Computed values

Q: What does DFT (r2SCAN) give for GaPO2S2 [C2, No. 5] (remark: signs depend on the cell's orientation)?
A: The e34 coefficient is -0.09 C m⁻² and the e36 coefficient is -0.08 C m⁻².

Task: estimate the DFT (r2SCAN) result for RhSi3P2 [P1, No. 1] (remark: signs depend on the cell's orientation).
Answer: e11 coefficient -0.09 C m⁻², e12 coefficient -0.05 C m⁻², e13 coefficient -0.02 C m⁻², e14 coefficient 0.02 C m⁻², e15 coefficient -0.02 C m⁻² and e16 coefficient -0.02 C m⁻²

Q: What does r2SCAN+rVV10 and r2SCAN give for Ga4SnSb2Se [I-42m] (remark: signs depend on the cell's orientation)?
A: The e14 coefficient is -0.37 C m⁻² and the e36 coefficient is -0.32 C m⁻².

Task: estimate the r2SCAN+rVV10 and r2SCAN result for SnBSe3 [P1, No. 1] (remark: signs depend on the cell's orientation).
Answer: e11 coefficient 0.19 C m⁻², e12 coefficient -0.14 C m⁻², e13 coefficient 0.44 C m⁻², e14 coefficient -0.15 C m⁻², e15 coefficient 0.22 C m⁻² and e16 coefficient 0.02 C m⁻²

Task: estimate the r2SCAN+U and HSE06 result for CrSnGeO6 [P42nm, No. 102] (remark: signs depend on the cell's orientation).
Answer: e15 coefficient -1.40 C m⁻², e31 coefficient 0.02 C m⁻² and e33 coefficient 0.14 C m⁻²

Task: estimate the r2SCAN and HSE06 result for Gd3WO6(BO3) [P63, No. 173] (remark: signs depend on the cell's orientation).
Answer: e14 coefficient -0.25 C m⁻², e15 coefficient 0.58 C m⁻², e31 coefficient 0.31 C m⁻² and e33 coefficient 0.48 C m⁻²

Task: estimate the DFT (r2SCAN) result for Ag2Nb4O11 [Cc, No. 9] (remark: signs depend on the cell's orientation).
Answer: e31 coefficient -0.87 C m⁻², e32 coefficient 0.45 C m⁻², e33 coefficient 5.21 C m⁻² and e35 coefficient 0.09 C m⁻²

Task: estimate the DFT (r2SCAN) result for Ta4Ir5Sb5 [I-4, No. 82] (remark: signs depend on the cell's orientation).
Answer: e14 coefficient 0.29 C m⁻², e15 coefficient -0.19 C m⁻², e31 coefficient -0.21 C m⁻² and e36 coefficient 0.30 C m⁻²

Q: What does r2SCAN+U and HSE06 give for Sr3Cr2HfO9 [C2] (remark: signs depend on the cell's orientation)?
A: The e34 coefficient is -0.19 C m⁻² and the e36 coefficient is 0.27 C m⁻².

Task: estimate the r2SCAN+U and HSE06 result for CaLaFeTiO6 [Pc, No. 7] (remark: signs depend on the cell's orientation).
Answer: e11 coefficient 0.49 C m⁻², e12 coefficient -0.54 C m⁻², e13 coefficient -0.16 C m⁻², e15 coefficient -0.10 C m⁻², e24 coefficient 0.05 C m⁻² and e26 coefficient 0.03 C m⁻²

Task: estimate the r2SCAN+rVV10 and r2SCAN result for BaZnOTe [P63mc] (remark: signs depend on the cell's orientation).
Answer: e15 coefficient 0.23 C m⁻², e31 coefficient 0.03 C m⁻² and e33 coefficient 0.12 C m⁻²

Task: estimate the r2SCAN+rVV10 and r2SCAN result for Ga2SeS2 [I41md, No. 109] (remark: signs depend on the cell's orientation).
Answer: e15 coefficient -0.08 C m⁻², e31 coefficient -0.13 C m⁻² and e33 coefficient 0.07 C m⁻²